compound	symmetry	lab value	functional	remark	result
hcp Tb	P63/mmc	bulk modulus 38.7 GPa (α, close-packed hexagonal, 300 K)	r2SCAN	4f moments left out	log-log slope of magnetic moment versus volume 0.87; bulk modulus of elasticity 40.7 GPa
CuSO4	Pban	CuSO4 (Pnma): cohesive energy 2385.2 kJ/mol (298 K); CuSO4 (chalcocyanite, Pnma): density 3.902 g/cm³ (synthetic, from X-ray cell)	r2SCAN+rVV10	-	energy above the convex hull 86 meV per atom; cohesive energy E_c 4.28 eV atom⁻¹; volumetric mass density 3.86 g/cc
single-layer MoTe2 on a NbN (100) electrode	-	-	r2SCAN+rVV10	-	interlayer distance 2.94 angstrom; contact work function 3.13 eV; vacuum level change (sheet-covered minus bare surface) 0.801 eV
In4RuNiSr2	Amm2	-	r2SCAN	-	real part ε_1 of the complex permittivity for 633 nm light -2.1; imaginary part of the dielectric constant at a wavelength of 633 nm 13